First-principles data

crystal & symmetry & theory & result \\
\hline
Ag2Cu7Sn2In & P3m1 & WC & cell volume (12 atoms) 179.2 Å³; volume per atom 14.93 Å³ \\
SiSeS & I2$_1$2$_1$2$_1$ & DFT-PBEsol & unit cell volume (Z = 4) 282.8 Å³; volume per atom 23.57 Å³ \\
InSb2Se4Br & C2/m & optB88-vdW & conventional cell volume 907.5 Å³; number of formula units Z 4 \\
Cd$_2$Sb$_2$O$_7$ & C2/m & DFT-r2SCAN & unit cell volume 343.3 Å³; number of formula units Z 2; volume per atom 15.60 Å³ \\
GdAgTi2O6 & Pmn21 & DFT-r2SCAN & unit cell volume 227.6 Å³; number of formula units Z 2; volume per atom 11.38 Å³ \\
CaLaCoNbO$_6$ & Pc & DFT-r2SCAN & cell volume 246.6 Å³; number of formula units Z 2 \\
C$_4$H$_6$N$_2$S$_2$Ge & Pmmn & HSE06+D3 & cell volume V 419.1 Å³; number of formula units Z 2 \\
YV$_2$Si$_2$ & I4/mmm & DFT-r2SCAN & cell volume 166.6 Å³; number of formula units Z 2 \\
Pd$_2$Te$_3$ & R$\bar{3}$m & DFT (LDA) & volume of the conventional unit cell (hexagonal axes, Z = 3) 334.0 Å³; volume per atom 22.27 Å³ \\
Co$_3$RuAl$_4$ & Im$\bar{3}$m & DFT-r2SCAN & unit cell volume 189.3 Å³; number of atoms in the cell 16 \\
K$_2$TaNbO$_6$ & P4/mmm & DFT-r2SCAN & volume of the unit cell (10 atoms) 127.6 Å³; volume per atom 12.76 Å³ \\
Heusler CuAuZn2 & Fm-3m & RPBE & volume of the conventional unit cell 242.2 Å³; number of atoms in the cell 16 \\
Tl$_6$Co$_2$Cl$_{11}$ & P1 & r²SCAN+U & unit-cell volume 539.4 Å³; number of atoms in the cell 19; volume per atom 28.39 Å³ \\
Mg$_2$ZnHg$_9$S$_6$Te$_6$ & Cm & DFT-PBEsol & unit cell volume (48 atoms) 1388 Å³ \\
wurtzite CdS & P6$_3$mc & DFT-PBEsol & unit-cell volume 98.84 Å³; number of formula units Z 2; volume per atom 24.71 Å³ \\
YbB12 & Fm-3m & DFT (LDA) & unit cell volume 400.4 Å³; number of atoms in the cell 52; volume per atom 7.700 Å³ \\
Ca$_2$Pd$_4$SnSb$_3$ & P$\bar{4}$m2 & DFT-r2SCAN & cell volume 224.1 Å³; number of formula units Z 1 \\
CrB-type HfAl & - & DFT-r2SCAN & unit cell volume 149.6 Å³; number of formula units Z 4 \\
LaMnB$_4$C & Cmmm & DFT-r2SCAN & unit-cell volume (28 atoms) 302.1 Å³; volume per atom 10.79 Å³ \\
LiTlTaP$_3$ & Ama2 & DFT-PBEsol & volume of the conventional unit cell 455.5 Å³; number of formula units Z 4 \\
Mg$_4$Hf$_3$VN$_8$ & R$\bar{3}$m & DFT-r2SCAN & conventional cell volume (hexagonal axes) 517.0 Å³; number of formula units Z 3 \\
BaThO$_3$ & R$\bar{3}$c & DFT-r2SCAN & volume of the unit cell (hexagonal axes) 551.4 Å³; number of atoms in the cell 30 \\
In$_2$GaAlN$_4$ & P3m1 & BEEF-vdW & unit cell volume (8 atoms) 109.7 Å³ \\
LuAl$_3$C$_3$ & P6$_3$/mmc & r²SCANh & cell volume V (14 atoms) 169.0 Å³ \\
Y-124 (Ba$_2$YCu$_4$O$_8$) & - & DFT-r2SCAN & cell volume 402.9 Å³; number of formula units Z 2 \\
CoNi$_3$ & P6$_3$/mmc & EAM (force field) & cell volume (8 atoms) 90.25 Å³; volume per atom 11.28 Å³ \\
SnGeC$_8$ & R3m & SevenNet-0 (machine-learned potential) & conventional cell volume (hexagonal axes) 241.4 Å³; number of atoms in the cell 30 \\
GaAl$_3$N$_4$ & P$\bar{4}$m2 & DFT-r2SCAN & volume of the conventional unit cell 85.27 Å³; number of atoms in the cell 8; volume per atom 10.66 Å³ \\
CaPbS$_2$ & P4/mmm & rev-vdW-DF2 & unit cell volume 101.7 Å³; number of atoms in the cell 4 \\
RbCsMgCl$_4$ & I4mm & vdW-DF2 & unit cell volume (Z = 2) 444.0 Å³ \\
K4Na4SOSe2 & I4mm, #107 & Hartree-Fock & volume of the unit cell 674.1 Å³; number of formula units Z 2; volume per atom 28.09 Å³ \\
Mg$_3$CdGe$_8$ & R$\bar{3}$m & HISS & volume of the unit cell (hexagonal axes, 36 atoms) 762.3 Å³; volume per atom 21.18 Å³ \\